## InAlGa6Sb8 (space group Pm), middle pair
TPSSh results
remark: doubtful: it includes the strain energy of another functional's geometry
pair binding energy (negative = bound): 0.004 eV

## CdZnSeTe (space group P4/nmm)
LAK results
calculated bandgap energy: 0.00 eV

## AuAgIn (space group F-43m)
PET-OMat-S (machine-learned potential) results
lowest ω$_{opt}$(Γ) (< 0 if imaginary): 95.80 cm-1

## Sr$_2$Pd$_3$In$_2$ (space group C2/m)
r2SCAN meta-GGA results
hyperbolic bandwidth: 0.00 eV
⟨ε$_2$^inter⟩ (800–2500 nm): 35

## Ni$_2$PtF$_6$ (space group P4$_2$/mnm)
r²SCAN+U results
shear modulus μ: 19 GPa
elastic modulus: 53 GPa

## GaP(110)/CdTe(110) interface
r²SCAN+rVV10 with HSE06 band edges results
VBO (GaP relative to CdTe): 0.375 eV
CBO (GaP relative to CdTe): 1.30 eV

## ZnCo2O4 (space group Fd-3m)
r²SCAN+U results
shear modulus μ: 94.4 GPa
elastic modulus: 249 GPa
Poisson's ratio: 0.32
density ρ: 6.25 g/cc
bulk modulus B: 229 GPa
universal anisotropy index A^U: 0.36

## Cs$_2$Sr$_2$PAs (space group P4mm)
r2SCAN meta-GGA results
ΔE$_f$: -0.97 eV/atom

## KTl(HF$_2$)$_2$ (space group I422)
r²SCAN shifted to the HSE06 gap results
absorption threshold for vertical transitions at α = 1 μm⁻¹: 6.48 eV
calculated absorption onset energy minus bandgap: 0.72 eV
absorption threshold for vertical transitions at α = 10 μm⁻¹: 6.54 eV
optical absorption coefficient for vertical transitions at a wavelength of 589 nm: 0.00 per μm
η$_{max}$ of an ideal 0.5 μm thick solar cell (direct transitions only): 0.0 %

## PbMnO(BO$_3$) (space group Pnma)
r²SCAN+SOC results
net spin magnetization: 0.53 T

## Cu$_3$VO$_6$ (space group Cmc2$_1$)
r2SCAN meta-GGA results
root-mean-square displacement of Cu along one axis at 0 K: 0.046 Å
root-mean-square displacement of V along one axis at 0 K: 0.040 Å
root-mean-square displacement of O along one axis at 0 K: 0.062 Å

## Cs$_6$Cu$_2$Si$_2$Te$_7$Se (space group Cm)
r2SCAN meta-GGA results
shear modulus μ: 7 GPa
elastic modulus: 17 GPa